formula, space group, theory, result
Sc4AlAs3Se3, Pmm2, PBEsol, highest Gamma-point phonon wavenumber of the calculated cell 326.7 1/cm; mixing energy relative to Al5As3Se3 and Sc5As3Se3 in the Pmm2 structure 2.479 meV/atom
orthorhombic tin monoxide (SnO), Pca2_1, r2SCAN+rVV10, highest Gamma-point phonon wavenumber of the calculated cell 534.3 1/cm
In2Ga2NSb3, Pmm2, HSE06, highest Gamma-point phonon wavenumber of the calculated cell 507.1 1/cm
trigonal Al3Ga3Te2SeS3, P31m, r2SCAN+D3(BJ), highest Gamma-point phonon wavenumber of the calculated cell 416.3 1/cm; mixing energy relative to GaAlTeS and GaAlSeS in the P3m1 structure -1.680 meV/atom
Na3Sr3Zn3BiAs2, Imm2, r2SCAN, highest Gamma-point phonon wavenumber of the calculated cell 187.7 1/cm; mixing energy relative to NaSrZnBi and NaSrZnAs in the F-43m structure -6.804 meV/atom
NaLiBeS2, Ima2, PBEsol, highest Gamma-point phonon wavenumber of the calculated cell 605.4 1/cm
KBaAs, F-43m, PBEsol, highest Gamma-point phonon wavenumber of the calculated cell 137.5 1/cm
monoclinic NbInS4, P2/c, HSE06, highest Gamma-point phonon wavenumber of the calculated cell 412.9 1/cm
Ca4BiTe2Br, I4/mmm, PBEsol, highest Gamma-point phonon wavenumber of the calculated cell 182.7 1/cm
monoclinic ordered CdSnAsP0.5Sb0.5, C2, r2SCAN, highest Gamma-point phonon wavenumber of the calculated cell 315.7 1/cm; mixing energy relative to Cd2Sn2As3Sb and Cd2Sn2P3Sb in the C2 structure -2.757 meV/atom
monoclinic ordered Y2Si0.5Ge1.5O7, Pm, r2SCAN, highest Gamma-point phonon wavenumber of the calculated cell 967.9 1/cm; mixing energy relative to Y2Si2O7 and Y2Ge2O7 in the P21/m structure 1.972 meV/atom
hexagonal ordered Ba1.5Sr1.5BPO3, P-6m2, r2SCAN+D3(BJ), highest Gamma-point phonon wavenumber of the calculated cell 1239 1/cm; mixing energy relative to Sr3BPO3 and Ba3BPO3 in the P63/mmc structure 19.17 meV/atom
orthorhombic MgCo2Sc, Cmcm, r2SCAN, highest Gamma-point phonon wavenumber of the calculated cell 336.0 1/cm; VRH Poisson's ratio 0.270; longitudinal wave speed cL in a polycrystal 6.027 km s⁻¹; polycrystalline transverse sound velocity 3.385 km s⁻¹; ΘD (elastic) 464.5 K
rhombohedral TlSrBaRbI6, R3, HSE06, highest Gamma-point phonon wavenumber of the calculated cell 111.8 1/cm; mixing energy relative to RbBa2TlI6 and RbSr2TlI6 in the R3 structure 1.045 meV/atom
monoclinic Ga4InAgTe2S2Se4, P2, PBEsol, highest Gamma-point phonon wavenumber of the calculated cell 306.2 1/cm; mixing energy relative to AgInGa4S4Se4 and AgInGa4Te4Se4 in the P-42m structure -2.227 meV/atom
Li2CdGeSe2Te2, Ama2, PET-OMAD-S+D3(BJ) (machine-learned potential), highest Gamma-point phonon wavenumber of the calculated cell 434.8 1/cm; energy relative to the ordered Fmm2 structure 99.11 meV/atom